DFT results

crystal & space group & theory & elastic constant C44 [GPa] & elastic constant C55 [GPa] & elastic constant C66 [GPa] & elastic constant C14 [GPa] & elastic constant C15 [GPa] & elastic constant C16 [GPa] \\
\hline
triclinic RbVO8I2 & P-1, #2 & r²SCAN & 14.2 & 15.3 & 16.1 & -3.2 & -0.7 & 1.2 \\